Computed values

We ran r²SCAN+rVV10 shifted to the HSE06 gap on C6H6ClN3 (P21/c) and found that its refractive index in the long-wavelength limit is 1.82, its optical dielectric constant is 3.31, its n at 589 nm is 1.88, its double refraction at long wavelengths is 0.520, its refractive-index anisotropy at 589 nm is 0.594 and its Abbe number (ν_d) is 18.
We ran r2SCAN meta-GGA on strontium dioxide (Pnma) and found that its maximum polar-mode LO frequency ω_LO is 884 cm-1.
We ran r²SCAN+rVV10 on Na2Mg(SO3)2·2H2O (P-1) and found that its electron m* at 6° relative to [1−11] is 0.84 m0, its electron m* at 7° relative to [1−1−1] is 1.0 m0 and its electron mass in a direction 32° away from the perpendicular to the b–c plane is 3.1 m0.
When NbPdSi (Pnma) (-2.4% biaxial strain in the (010) plane) is calculated with HSEsol+SOC (remark: doubtful: the average over energy may be far from the value at the Fermi level itself, and can even change the other way), the density of states N(E) averaged over approximately E_F ± 0.4 eV is 0.415 states/eV per atom.
We ran r2SCAN meta-GGA on AgP2O6 (Cmcm) and found that its vib. free energy (50 K) is 93 meV per atom, its vib. free energy (100 K) is 91 meV per atom, its vib. free energy (200 K) is 83 meV per atom, its vib. free energy (298 K) is 68 meV per atom, its vib. free energy (600 K) is -8 meV per atom and its vib. free energy (1000 K) is -159 meV per atom.
When C13H14N2O2 (P-1) is calculated with r²SCAN+rVV10, the average electron effective mass is 15.00 m0.
When a fluorine-for-sulfur substitution in Li2CdSnS4 (Pmn21) (site 2a at 0 0.34 0.11, in the growth that favours it most) is calculated with r²SCAN with HSE06 band edges (remark: further charges may be stable), the defect formation energy at the valence band maximum (q = +1) is -0.19 eV, the defect formation energy at the valence band maximum (q = 0) is 1.83 eV and the defect formation energy at the valence band maximum (q = -1) is 3.74 eV.
We ran HSE06 hybrid DFT on the lanthanum-strontium pair (La_Zr–Sr_Zr) in monoclinic zirconium oxide (P21/c) (remark: the host may rearrange around La_Zr–Sr_Zr(0); the host may rearrange around La_Zr–Sr_Zr(-1)) and found that its (0/-) defect level above the top of the valence band is 0.83 eV and its (0/-) defect level below the bottom of the conduction band is 4.38 eV.
We ran r2SCAN meta-GGA on CaAg3In2 (Cmcm) and found that its unscreened Drude plasma frequency ħω_p is 4.93 eV, its minimum Drude plasma frequency over polarization directions is 4.40 eV, its energy of the lowest plasmon mode is 9.74 eV, its negative of the ratio of the real to the imaginary part of the permittivity at 633 nm is 0.83, its solar absorptance of an opaque sample is 26 % and its visible transmittance T_vis at a film thickness of 10 nm is 26 %.
When La2AgAu (Pmc21) is calculated with r2SCAN meta-GGA, the L* value is 80, the a* value is 1, the CIELAB b* (+ yellow, − blue) is 15 and the CIELAB chroma C* is 15.
We ran r2SCAN meta-GGA on the hydrogen interstitial in UPt2Si (Pnma) and found that its H–host binding energy for a single guest atom is -0.30 eV, its lattice volume expansion due to a single hydrogen interstitial is 3.3 Å3 and its M_tot(host cell + one H atom) − M_tot(host cell) is 0.05 Bohr magnetons.
When Li3Y2ScTe6 (C2/m) is calculated with r²SCAN+rVV10, the principal component of the electric field gradient at the yttrium site is -0.34 ×10²¹ V/m², the asymmetry parameter η of the Y EFG tensor is 0.45, the principal component of the electric field gradient at the scandium site is -0.56 ×10²¹ V/m², the asymmetry parameter η of the Sc EFG tensor is 0.31, the magnitude of the Sc quadrupole coupling constant is 2.99 MHz and the highest Sc NQR frequency is 0.634 MHz.